DFT results

ZnSnP2 in C2 was studied in DFT (r2SCAN), where its magnetic moment equals 0.00 μB per formula unit.
Within hybrid DFT (HSE06), CuAu-ordered CuGaS2 in P-4m2, #115 is found to have a magnetic moment of 0.00 μB per formula unit.
Within hybrid DFT (HSE06), the barium gold bismuth iodide Ba3AuBiI2 in P4/mmm, #123 is found to have a magnetic moment of 0.00 μB per formula unit.
the lithium zinc niobium sulfide Li3Zn4NbS8 in P2, #3 was studied in DFT (r2SCAN), where its magnetic moment equals 0.00 μB per formula unit.
Within r²SCAN+U, NaCaFe2Si4O12 in P1, #1 is found to have a magnetic moment of 0.00 μB per formula unit.
intermetallic Fe3Co4Pt5 in Pmmm, #47 was studied in DFT (PBE) (remark: another spin order may be lower), where its magnetic moment equals 17.74 μB per formula unit.
Within DFT (r2SCAN), Sr3BiCuSnTe6 in P63 is found to have a magnetic moment of 0.00 μB per formula unit.
the silver indium tin oxide AgIn15Sn16O56 in R-3, #148 was studied in DFT (r2SCAN), where its magnetic moment equals 0.00 μB per formula unit.
BiTe in P-3m1 was studied in r²SCAN+D4, where its magnetic moment equals 0.00 μB per formula unit.
Within r²SCAN+rVV10, intermetallic MnIn in P6/mmm, #191 (remark: another spin order may be lower) is found to have a magnetic moment of 3.67 μB per formula unit.
intermetallic PdCuBe3Al in R3m, #160 was studied in DFT (r2SCAN), where its magnetic moment equals 0.00 μB per formula unit.
Sc2B2Cl in P63/mmc, #194 was studied in DFT (r2SCAN), where its magnetic moment equals 0.00 μB per formula unit.